Calculated properties

1. CsLi3F4 [P-62c]: DFT (PBE) formation energy from the elements -2.86 eV per atom
2. KRh2Sb2 [I4/mmm]: r2SCAN+rVV10 mean atomic volume 24.6 Å³ per atom
3. ZrNbCN [P3m1]: DFT (PBEsol) (remark: without LO-TO splitting) highest-frequency Γ mode without LO–TO splitting 710 cm⁻¹
4. Na3PO4 [Pnma]: r2SCAN meta-GGA calculated min. direct gap 4.93 eV
5. L12 YPt3, -1% biaxial strain parallel to (001): r2SCAN meta-GGA lowest zone-center optical phonon frequency (negative if imaginary) 118.5 cm⁻¹
6. Re3MoO12 [P4/mmm]: PET-MAD-S 1.6 (machine-learned potential) lowest zone-center optical phonon frequency (negative if imaginary) -71.89 cm⁻¹
7. 4H-BaCrO3 [P63/mmc]: r2SCAN+U theoretical density 6.14 g/cm3, decomposition energy ΔEd (compound minus competing phases) 60 meV per atom, total density of states (TDOS) at EF 0.60 per eV per atom
8. CsTlAg2Te2 [P-3m1]: HSE06 hybrid DFT calculated min. direct gap 1.24 eV
9. CsBiSn2O6 [P4/mmm]: DFT (PBE) mean atomic volume 18.4 Å³ per atom
10. Be2B11C2 [Cm]: a learned potential, which relaxed it where DFT didn't relaxed volume (MLIP only) 7.54 Å³ per atom, MLFF formation energy at the MLFF-optimized geometry 0.018 eV per atom, E_hull (ML potential only, no DFT relaxation) 185 meV per atom
11. Li2LuAg [F-43m]: r2SCAN meta-GGA theoretical density 6.18 g/cm3, decomposition energy ΔEd (compound minus competing phases) 149 meV per atom, crystal binding energy relative to isolated atoms 2.59 eV per atom, total density of states (TDOS) at EF 0.94 per eV per atom
12. GeSi5 [I-4m2]: PET-OMAD-S (machine-learned potential) formation energy from the elements 0.00 eV per atom